Computed values

MS1 predicts that In₂GaBAs₄ (Pmm2) (remark: doubtful: the cell isn't fully relaxed) has a cell volume V (Z = 1) of 184.0 Å³.
DFT (r2SCAN) gives Y₅PS₄ (I4/m) a volume of the unit cell of 429.6 Å³ and a number of atoms in the cell of 20.
DFT-PBE predicts that HfTiN (Cmmm) has a unit cell volume of 167.3 Å³, a number of formula units Z of 4 and a volume per atom of 13.94 Å³.
hybrid DFT (HSE06) gives Ti₄PAsBiSb (P2/m) a unit cell volume (Z = 1) of 150.7 Å³ and a volume per atom of 18.83 Å³.
DFT (LDA) predicts that ZrAlSe (P4/nmm) has a unit cell volume (6 atoms) of 113.5 Å³ and a volume per atom of 18.92 Å³.
DFT (r2SCAN) gives Rh₂Pd₂Pt (Cmcm) a unit cell volume (Z = 4) of 290.2 Å³.
PET-OMat-S (machine-learned potential) predicts that InBAsSb (R3m) has a unit cell volume (hexagonal axes, 12 atoms) of 264.6 Å³.
DFT-PBEsol gives Fe₃Co₂Mn (P3̄m1) a unit-cell volume of 65.55 Å³ and a number of atoms in the cell of 6.
DFT-PBEsol gives PdCuIn₄ (I422) a volume of the unit cell of 233.8 Å³ and a number of formula units Z of 2.
DFT (LDA) gives HfSi₂GeO₈ (Cmm2) a volume of the conventional unit cell of 221.1 Å³ and a number of atoms in the cell of 24.
MACE-MPA-0 (machine-learned potential) gives ZrPdSn (Pnma) (remark: doubtful: it relaxed to a cell whose proportions differ from the given one's by over 8%) a unit cell volume (12 atoms) of 230.5 Å³.
HISS gives TiAuIn₂ (P4/mmm) a unit cell volume (4 atoms) of 75.42 Å³.
PBE+D3(BJ) gives VI2 (P-3m1) a unit cell volume (3 atoms) of 92.05 Å³.
PBEsol+D3(BJ) predicts that strontium peroxide (SrO₂) (Immm) has a cell volume of 87.87 Å³, a number of atoms in the cell of 6 and a volume per atom of 14.65 Å³.
PET-MAD-S 1.6 (machine-learned potential) predicts that Mg₃SeTe₂ (Imm2) has a cell volume V of 373.0 Å³ and a number of formula units Z of 2.
DFT (r2SCAN) gives Zn2AgS4 (Fd-3m) a unit cell volume (56 atoms) of 1078 Å³.
DFT (r2SCAN) gives MnPd₉Sn₂ (P4/mmm) a cell volume V (Z = 1) of 187.8 Å³ and a volume per atom of 15.65 Å³.
WC gives Au6In2Bi (C2/m) (remark: doubtful: it relaxed to a cell whose proportions differ from the given one's by over 8%) a unit cell volume of 358.6 Å³ and a number of formula units Z of 2.
DFT (r2SCAN) predicts that MgAgCl₃ (R3̄) has a volume of the unit cell (hexagonal axes, 30 atoms) of 669.7 Å³.
r2SCAN+D3 gives β-NiGa a cell volume of 23.46 Å³, a number of formula units Z of 1 and a volume per atom of 11.73 Å³.
DFT (r2SCAN) predicts that Hf₂V₂W₃ (R3̄m) has a conventional cell volume (hexagonal axes) of 345.7 Å³ and a number of atoms in the cell of 21.
LAK predicts that iridium diselenide (IrSe₂) (Pnma) has a unit cell volume (Z = 8) of 493.4 Å³.
DFT (LDA) gives SiCl₂F₃I (Cmce) (remark: doubtful: it relaxed to a cell whose proportions differ from the given one's by over 8%) a unit-cell volume (Z = 8) of 1076 Å³.
rSCAN gives hcp ruthenium a unit cell volume (2 atoms) of 26.94 Å³.